Computed values

r²SCAN gives YPdTl in P-62m a total magnetic moment per atom of 0.00 μB/atom.

r²SCAN predicts that the (100) surface of CeHf7O16 in P-1 (ending in O over O and 2 O) has a bulk CBM minus lowest unoccupied surface-state energy of 0.35 eV and a directionally averaged tensile surface stress of 0.2 N/m.

HSE gives Hf on Ga's site next to Li on Ga's site in beta-Ga2O3 in C2/m a spin magnetic moment in the +1 charge state of 2 μB, a spin magnetic moment in the 0 charge state of 1 μB and a spin magnetic moment in the -1 charge state of 0 μB.

r²SCAN+rVV10 gives melt-quenched amorphous Nb0.34Zr0.3Y0.2Sc0.16O1.99 (remark: a learned potential made the glass) a 300 K min. thermal conductivity (Cahill-Pohl) of 0.99 W/m-K, a Cahill–Pohl κ_min(T → ∞) of 1.1 W/m-K, a longitudinal sound velocity v_l of 5.48 km s⁻¹ and a v_T of 2.82 km s⁻¹.

r²SCAN with HSE06 band edges gives an Y self-interstitial in B-type Y2O3 (in the growth that favours it most) a formation energy at the VBM for charge state +3 of -8.94 eV, a formation energy at the VBM for charge state +2 of -4.42 eV and a formation energy at the VBM for charge state +1 of 0.45 eV.

HSE predicts that C8H7KO2Se in P21/c has a theoretical monolayer band gap of 3.90 eV.

r²SCAN+U gives CaMn3O6 in P21/c a band gap pressure coefficient of -3.2 meV/GPa, a theoretical band gap volume deformation potential of 0.41 eV, a d ln M/d ln V of 0.25 and a B of 130 GPa.

r²SCAN+rVV10 predicts that a (010)-oriented surface of cyclododecasulfur (S) has a surface energy σ of 0.14 J/m^2.

r²SCAN predicts that TiPt2 in Immm has a bulk modulus K of 234 GPa.

DD-RSH-CAM predicts that As on Ge's site in β-GeSe2 in P21/c (site 4e at 0.16 0.5 0.3) has a full width at half maximum of the emission band at 300 K for electron capture at charge +1 of 0.46 eV.

r²SCAN gives BeCdGe2As4 in I-4 an electron Fröhlich coupling constant of 0.088, a polaron binding energy E_pol (electron) of 2.8 meV, an electron polaron effective mass of 0.22 mₑ, a hole Fröhlich parameter α_h of 0.101, a hole polaron binding energy of 3.2 meV and a polaronic hole mass of 0.27 mₑ.

r²SCAN+U predicts that Gd3UO7 in P-1 has a V/N of 14.7 A^3/atom.